Y4AuSeS2 (P2/m) by r²SCAN → nearest-neighbour bond length d(Y–S) 2.79 Å, nearest-neighbour bond length d(Y–Au) 2.87 Å, nearest-neighbour bond length d(Y–Se) 2.90 Å
Y4Te7 (P-42m) by r2SCAN+rVV10 → ε_2 at 3 eV excluding the intraband (Drude) term 10, ε_2 at 5 eV excluding the intraband (Drude) term 12
Zn3Cr4PaO12 (Im-3) by r2SCAN+U → V_zz(Zn) 17.2 ×10²¹ V/m², electric field gradient asymmetry η at the zinc nucleus 0.19, absolute value of the nuclear quadrupole coupling constant of zinc 50.7 MHz, position of the highest-frequency peak in the zinc NQR spectrum 15.1 MHz, V_zz(Cr) -1.03 ×10²¹ V/m², electric field gradient asymmetry η at the chromium nucleus 0.79
MgMoTeO6 (P2_12_12), N substituting for O, site 4c at 0.23 0.17 0.21, in the growth that favours it most by r2SCAN+rVV10 with HSE06 band edges (remark: further charges may be stable) → ΔE_f(q = +3) with the Fermi energy at the VBM 0.81 eV, ΔE_f(q = +2) with the Fermi energy at the VBM 1.89 eV, ΔE_f(q = +1) with the Fermi energy at the VBM 2.79 eV, ΔE_f(q = 0) with the Fermi energy at the VBM 4.02 eV, ΔE_f(q = -1) with the Fermi energy at the VBM 5.41 eV
Li2Cu2UTe4 (C2/m) by r2SCAN+rVV10 → nearest-neighbour bond length d(Cu–Te) 2.63 Å, nearest-neighbour bond length d(Li–Cu) 2.81 Å, nearest-neighbour bond length d(U–Te) 3.04 Å
Si2Se3S (Cm), N substituting for Se, site 2a at 0.37 0 0.09 by r2SCAN+rVV10 with HSE06 band edges (remark: further charges may be stable) → ZPL energy for electron capture by the 0 charge state 1.60 eV, structural relaxation energy after a defect of charge 0 captures an electron 0.67 eV, average phonon energy for electron capture in charge state 0 50 meV, classical barrier height E_b for radiationless electron capture at defect charge 0 0.32 eV, luminescence peak if a centre of charge 0 captures an electron radiatively 0.92 eV, luminescence band width at 300 K for capture of an electron by the defect with charge 0 0.50 eV
Ba3Mg7Al2 (R-3m) by r²SCAN → spectral reflectance R(λ) at 450 nm 62 %, spectral reflectance R(λ) at 550 nm 65 %, spectral reflectance R(λ) at 633 nm 60 %, spectral reflectance R(λ) at 650 nm 61 %
K2CdSnBr6 (R3) by r2SCAN+rVV10 → electron density-of-states effective mass 0.86 m0, conduction band effective density of states N_c at 300 K 2e+19 per cm³, splitting between the lowest and second-lowest conduction bands 1.75 eV, m_h 0.96 m0, density-of-states mass m_d* for holes 2.8 m0, effective valence band density of states (300 K) 1.2e+20 per cm³
MgCu6Zn6 (Immm) by r²SCAN → ρλ along the worst axis 11.2 ×10⁻¹⁶ Ω m²
Th6Mn23-type Y6Fe23 by r²SCAN → shortest Fe–Fe distance 2.48 Å, nearest-neighbour bond length d(Y–Fe) 2.92 Å
BaPbBiSbO6 (P2_1) by r²SCAN → G 49 GPa, E 125 GPa
Ca2ZrS4 (Pbam), at 300 K by r²SCAN → lattice thermal conductivity (κ_l) along [100] 2.0 W/m-K, LTC along the b-axis 1.7 W/m-K, κ_L along c 4.0 W/m-K
a-AgSiS (atomic ratio Ag:Si:S = 20:23:57) by r2SCAN+rVV10 (remark: a learned potential made the glass; its conductivities tend to be high) → glass-limit thermal conductivity at 300 K from Cahill's formula 0.49 W/m-K, κ_min (Cahill-Pohl, high-T limit) 0.51 W/m-K, v_L 3.59 km s⁻¹, transverse speed of sound 1.82 km s⁻¹
Sc8Ni2Zn (C2/m) by r²SCAN → single-crystal elastic constant C46 5.9 GPa
Zr3TiTa16N24 (C2/m) by Meep, on r2SCAN → extinction ratio of the wire grid at 248 nm 30.9 dB, TM transmittance of the wire-grid polarizer at 248 nm 46 %
MgZn3S4 (P-43m), Zn vacancy by r2SCAN with HSE06 band edges (remark: further charges may be stable) → number of unpaired electrons in the +3 charge state 1, number of unpaired electrons in the +2 charge state 0.00, number of unpaired electrons in the 0 charge state 0.00, number of unpaired electrons in the -1 charge state 1, number of unpaired electrons in the -2 charge state 0.00
Rb3BiO3 (P2_13) by r²SCAN → highest infrared-active longitudinal optical mode frequency 609 cm⁻¹
Ca6Rh5O15 (R32) by r²SCAN → rhodium 4d occupation number per atom 7.1, normalized first moment of the occupied Rh 4d projected density of states about the VBM -3.52 eV, oxygen 2p occupation number per atom 5.0, normalized first moment of the occupied O 2p projected density of states about the VBM -3.84 eV
V2NiRh (Cmcm) by PET-OMat-S (machine-learned potential) → mixing enthalpy with respect to Cmmm VRh and Cmmm VNi -5.390 meV per atom
InGa3V4O16 (C2) by HSE → mean separation ⟨d⟩ between indium and its 6 closest neighbors 2.131 Å, mean separation ⟨d⟩ between gallium and its 6 closest neighbors 2.017 Å
double perovskite Ba2MgWO6 (Fm-3m), mobile electrons by r2SCAN + spin-orbit coupling → thermopower at 600 K for a doping level of 1e+18 cm⁻³ -732 uV/K, thermopower at 600 K for a doping level of 1e+19 cm⁻³ -534 uV/K, thermopower at 600 K for a doping level of 1e+20 cm⁻³ -337 uV/K, thermopower at 600 K for a doping level of 1e+21 cm⁻³ -154 uV/K
SrCd3O4 (Cmmm) by r²SCAN → formation energy relative to the convex hull 22 meV per atom, cohesive energy 3.71 eV/atom, D_calc 7.28 g/cm³
V3PdN (Cmcm) by r²SCAN → average Bader volume per V atom 10.4 Å³, average Bader volume per Pd atom 19.6 Å³, average Bader volume per N atom 9.6 Å³
Fe3ScO6 (C2/c) by r2SCANh → E_form -2.29 eV/atom
LiAl3P2S2 (P-4m2), temperature: 300 by r²SCAN → max. principal κ_L (300 K, BTE, r2SCAN) 51.74 W/m-K, directionally averaged lattice thermal conductivity κ_l at 300 K for a monoisotopic composition (Peierls–Boltzmann equation, r2SCAN) 40.83 W/m-K, 4-phonon to total scattering rate ratio for heat-carrying modes (phonon BTE, r2SCAN, 300 K) 9.7 %, phonon mean free path at which the normalized cumulative κ_L reaches 0.5 (BTE with r2SCAN, T = 300 K) 121.6 nm, r2SCAN phonon thermal conductivity in the a direction at 300 K from Boltzmann transport theory 51.74 W/m-K, κ_ph(300 K) parallel to b from the Peierls–Boltzmann equation at the r²SCAN level 51.74 W/m-K
Cu2Ga2Se3S (C2), holes by r2SCAN + spin-orbit coupling (remark: The undoped crystal's own electrons and holes change the coefficient by 10 μV/K or more up to 10¹⁸ per cm³ at 900 K, and the second set's often at heavier doping and lower temperature too. Those values hang on the gap, and on giving electrons and holes the same relaxation time. r2SCAN usually makes a gap too narrow. HSE06 gives these bands a gap of 1.51 eV) → thermopower at 900 K for a doping level of 1e+18 cm⁻³ 225 uV/K, thermopower at 900 K for a doping level of 1e+19 cm⁻³ 512 uV/K, thermopower at 900 K for a doping level of 1e+20 cm⁻³ 330 uV/K, thermopower at 900 K for a doping level of 1e+21 cm⁻³ 164 uV/K
LiTmSiO4 (Pnma) by r²SCAN → root-mean-square displacement of silicon atoms along a at 298 K 0.066 Å, rms vibrational amplitude of Si in the b direction at 298 K 0.072 Å, square root of the c-axis mean-square displacement (MSD) of Si at 298 K 0.066 Å, root-mean-square displacement of oxygen atoms along a at 298 K 0.086 Å, rms vibrational amplitude of O in the b direction at 298 K 0.092 Å, square root of the c-axis mean-square displacement (MSD) of O at 298 K 0.084 Å
Y2C3N6 (C2/m), Mn substituting for Y, 25% Mn by PBEsol+DMFT → maximum long-time d-shell magnetic moment in the paramagnetic phase 4.048 μB, largest instantaneous d-shell magnetic moment 4.139 μB
Ca2Pd3Al9 (Cmcm) by r²SCAN → ε_2 at 0.5 eV excluding the intraband (Drude) term 33, ε_2 at 0.75 eV excluding the intraband (Drude) term 19, ε_2 at 1 eV excluding the intraband (Drude) term 15, ε_2 at 1.25 eV excluding the intraband (Drude) term 20, ε_2 at 1.5 eV excluding the intraband (Drude) term 27, ε_2 at 2 eV excluding the intraband (Drude) term 33
Gd6CrSi2S14 (P1) by r²SCAN → V_zz(Cr) -6.02 ×10²¹ V/m², electric field gradient asymmetry η at the chromium nucleus 0.09, absolute value of the nuclear quadrupole coupling constant of chromium 21.8 MHz, position of the highest-frequency peak in the chromium NQR spectrum 10.9 MHz
2H-LiNbS2 (P6_3/mmc), at 300 K by r²SCAN → phonon frequency below which 50% of the heat is carried for a grain size of 100 nm 142 cm⁻¹, phonon frequency below which 90% of the heat is carried for a grain size of 100 nm 184 cm⁻¹
InSbS4 (Imma), (010)-oriented surface, terminated by a half layer of SbS2, with S beneath by r²SCAN → surface formation energy 0.26 J/m^2